First-principles data

1. tetragonal Ga2Rh3V (#123): PET-OMat-S (machine-learned potential) conventional cell volume 83.60 Å³, number of formula units Z 1
2. hexagonal MgB3F12 (#176): r²SCAN+rVV10 unit cell volume 363.5 Å³, number of atoms in the cell 32, volume per atom 11.36 Å³